DFT results

At the r2SCAN+rVV10 level, MgBr2 [P-3m1] shows a calculated band gap of 5.12 eV. When it is measured, the band gap is 8.2 eV.
According to r2SCAN + spin-orbit coupling, hole-type charge carriers in HgZnSe$_2$ [No. 115] (remark: The undoped crystal's own electrons and holes change the coefficient by 10 μV/K or more up to 10¹⁸ per cm³ at 600 K and up to 10¹⁹ at 900 K, and the second set's often at heavier doping and lower temperature too. Those values, of which some even have their sign reversed, hang on the gap, and on giving electrons and holes the same relaxation time. r2SCAN usually makes a gap too narrow. HSE06 gives these bands a gap of 0.79 eV) has a highest power factor over relaxation time (with a coefficient of at least 100 microvolt per K, 300 K) of 6.5 ×10¹⁰ W/(m K² s) and a highest power factor over relaxation time (with a coefficient of at least 100 microvolt per K, 600 K) of 22 ×10¹⁰ W/(m K² s).
According to SG4, Ca$_3$Mg$_3$Ge$_2$O$_2$ [No. 42] (remark: doubtful) has an energy of mixing from Ca3GeO and Mg3GeO in the Imma structure of 16.80 meV/atom.
According to HSE06+D3(BJ), Pt$_5$S$_3$Se$_5$Te$_2$ [No. 156] (pressure: 2 GPa) has a calculated band gap of 0.00 eV.
According to r2SCAN meta-GGA, the (101) surface of Zr$_2$PdSb$_3$ [No. 115] (top layer Sb, then Pd and, on the other side, top layer Sb, then Sb and Zr) has a mean surface energy of 1.18 J/m² and a mean tensile surface stress averaged over directions of 1.3 N/m.
According to r2SCAN+rVV10 with HSE06 band edges, the $\mathrm{V_{Sn}}$ defect in Ba$_{13}$Sn$_8$Si$_6$As$_{22}$ [No. 121] has a transition level above valence band (+2/+1) of 0.20 eV, a transition level below conduction band (+2/+1) of 0.98 eV, a transition level above valence band (+1/0) of 0.26 eV, a transition level below conduction band (+1/0) of 0.92 eV, a transition level above valence band (0/-2) of 0.66 eV and a transition level below conduction band (0/-2) of 0.51 eV.
According to r2SCAN meta-GGA, Ti$_5$Cr [No. 2] has a lowest optical phonon at the zone centre (negative if imaginary) of 88.45 cm⁻¹.
At the HSE06 hybrid DFT level, the $\mathrm{V_{Sn}}$ defect in MgSnAsP [No. 24] (remark: further charges may be stable) shows a transition level above valence band (+2/+1) of 0.34 eV, a transition level below conduction band (+2/+1) of 1.38 eV, a transition level above valence band (+1/0) of 0.39 eV and a transition level below conduction band (+1/0) of 1.33 eV.
According to r2SCAN meta-GGA, the $\mathrm{Ag_{Au}}^{×}$ defect in SrAu$_3$Ag$_2$ [No. 191] (pure-element reservoirs, 36-atom supercell) has a defect formation energy of 0.33 eV.
According to r2SCAN meta-GGA, AgZn4Sn [F-43m] has a bulk modulus of 77 GPa.
According to r2SCAN+rVV10 with HSE06 band edges, the $\mathrm{K_{Ba}}$ defect in CaAl2Si2-type BaMg$_2$As$_2$ has a transition level above valence band (0/-1) of 0.04 eV and a transition level below conduction band (0/-1) of 1.63 eV.
At the r2SCAN meta-GGA level, CuTl3P2Te2 [P-4m2] (on the lattice of CuIn3P2Te2) shows a lowest optical phonon at the zone centre (negative if imaginary) of 28.03 cm⁻¹.